Calculated properties

Formula & Space group & Method & Result \\
\hline
Cs2O & P42/mnm & N12 & volume of the unit cell (6 atoms) 222.0 Å³ \\
MgGeCSe & R3m & DFT (LDA) & volume of the unit cell (hexagonal axes, Z = 3) 231.1 Å³; volume per atom 19.26 Å³ \\